Calculated properties

At the SOGGA level, YGaCO [R-3m] shows a volume of the unit cell (hexagonal axes, 24 atoms) of 320.1 Å³. At the MACE-MPA-0 (machine-learned potential) level, SrCaHfRuO₆ [I-4, #82] shows a volume of the unit cell (Z = 2) of 257.6 Å³. According to PET-OMat-S (machine-learned potential), Ca₆Pt₂Au intermetallic [P-31m, #162] has a volume of the unit cell (9 atoms) of 295.8 Å³. At the r2SCAN level, Sr2RhPtAl4 [Amm2] shows a volume of the unit cell of 356.2 Å³ and a number of formula units Z of 2. At the r2SCAN level, Nb₃Mo₂Ru intermetallic [Cmmm, #65] shows a volume of the unit cell of 393.1 Å³, a number of formula units Z of 4 and a volume per atom of 16.38 Å³. According to MACE-MPA-0 (machine-learned potential), ScN [P42/mnm] has a volume of the unit cell (Z = 4) of 118.4 Å³. According to SevenNet-l3i5 (machine-learned potential), Pb₅STeSe₃ [Imm2, #44] has a volume of the unit cell (20 atoms) of 610.1 Å³. At the PBEsol level, Cu₂SiSeTe₂ [Cmc2₁, #36] shows a volume of the unit cell of 567.6 Å³ and a number of formula units Z of 4.